Computed values

Compound	Space group	Functional	Energy above hull [meV/atom]	Cohesive energy [eV/atom]	States at Fermi level [per eV per atom]	Unenhanced Sommerfeld coefficient [mJ/(mol K²)]	Density [g/cm³]
CaMg2Co9	R-3m	r2SCAN	86	3.95	0.67	19.0	6.32